DFT results

In the lab, InI (Cmcm) shows a density of 5.31 g/cm³ (orthorhombic, 298 K). InI (space group Cmcm) was studied in rev-vdW-DF2, where its ρ equals 5.43 g/cc and its formation energy ΔEcp relative to the most competing phases equals -90 meV/atom.
Within r2SCAN, CaIr3B2 (space group P6/mmm) is found to have a ρ of 13.32 g/cc, a formation energy ΔEcp relative to the most competing phases of 10 meV/atom, an E_coh of 6.62 eV per atom and a DOS at EF of 0.16 per eV per atom.
LiPdGa (space group Pnma) was studied in r2SCAN, from the optical spectrum, where its Drude plasma frequency equals 5.05 eV.
β-TeO2 (space group Pbca) was studied in r2SCAN, where its total magnetic moment per atom equals 0.0 μ_B/atom.
Within r2SCAN, ScPdAs (space group F-43m) is found to have a high-frequency dielectric constant ε∞ of 16.41.
Within vdW-DF-cx, Cs4ZnHgCl8 (space group Pm) is found to have a V/N of 33 A^3/atom.
Na7InS3 (space group I4/mmm) was studied in r2SCAN, where its ρ equals 2.37 g/cc, its formation energy ΔEcp relative to the most competing phases equals 37 meV/atom, its E_coh equals 2.76 eV per atom and its DOS at EF equals 0.08 per eV per atom.
Ga4Se3S (space group P3m1) was studied in r2SCAN+D3(BJ), where its lattice parameter a equals 3.710 Å and its length of lattice vector c equals 15.93 Å.
NiTa3S6 (space group Cm) was studied in r2SCAN, where its V/N equals 17 A^3/atom.
Within PET-OMAD-S (machine-learned potential), ScTi3Ru4 (space group Im-3m) is found to have a V/N of 14 A^3/atom.
Within PBEsol, RbNa3Br4 (space group Pm-3m) is found to have an average electronic part of the relative permittivity of 2.816, a direction-averaged n(0) of 1.678 and an extraordinary minus ordinary refractive index of 0.000.
Within r2SCAN, a nitrogen atom occupying an oxygen lattice site (next to 1 Fe) in La3FeO6 (space group R3) (16.7% N-doped) is found to have a cell spin magnetic moment of 4 Bohr magnetons and a max. atomic spin moment ms of 2.953 Bohr magnetons.
Within r2SCAN+rVV10, Li2Bi (space group Cmcm) is found to have a R at 633 nm of 49 %.
Within r2SCAN+rVV10, PbBiAsTe (space group P4/mmm) is found to have a formation energy of -0.1 eV per atom.
Within PBE, PbCdSe2 (space group R-3m) is found to have a conduction-band effective mass of 0.20 m₀.
NiFe(CN2)2 (space group P-6m2) was studied in r2SCAN+rVV10, where its ρ equals 4.08 g/cc, its formation energy ΔEcp relative to the most competing phases equals 69 meV/atom and its E_coh equals 5.56 eV per atom.